Calculated properties

| Crystal | Space group | System | Method | Result |
|---|---|---|---|---|
| Mg2PN3 | Cmc21 | +2% biaxial strain in the (100) plane | r2SCAN+D4 | lowest q = 0 optical phonon frequency ν_opt (minus sign if imaginary) 230.7 cm^-1; relative permittivity ε_r (electronic contribution, averaged over directions) 3.994; zero-frequency electronic refractive index (directional average) 1.998 |
| lanthanum chromium iridium oxide (LaCrIrO6) | No. 163 | temperature: 300 K | r2SCAN+U | size of cubic forces relative to harmonic forces in per cent for classical thermal motion 16; four-phonon scattering as a percentage of all scattering of heat-carrying phonons 6; percentage contribution of tunneling to thermal conductivity 6 |
| C11H15N3O5 | No. 2 | - | r2SCAN+rVV10 | 24 component of the elastic stiffness tensor in Voigt notation 0.5 GPa; 25 component of the elastic stiffness tensor in Voigt notation -0.1 GPa; 26 component of the elastic stiffness tensor in Voigt notation -1.5 GPa; 34 component of the elastic stiffness tensor in Voigt notation -10.7 GPa; 35 component of the elastic stiffness tensor in Voigt notation -2.9 GPa; 36 component of the elastic stiffness tensor in Voigt notation 1.3 GPa |
| calcium indium silicide (Ca2InSi2) | No. 65 | - | DFT (r2SCAN) | mean Bader charge on calcium atoms 1.35 e; mean Bader charge on indium atoms -0.78 e; mean Bader charge on silicon atoms -0.96 e |